First-principles data

r²SCAN+U run on Ag3NpF8 (I4/mmm) finished: ε_2^inter(3 eV) = 0.58, ε_2^inter(5 eV) = 0.43
r²SCAN run on Ti4InC2Te (P-6m2) finished: ε_2^inter(3 eV) = 13, ε_2^inter(5 eV) = 13